| formula | space group | theory | energy released on N$_2$ uptake [eV per molecule] | N$_2$ mass uptake (step 1) [%] |
|---|---|---|---|---|
| Mg$_2$Ga | P-62c, no. 190 | DFT-r2SCAN | 4.29 | 7.9 |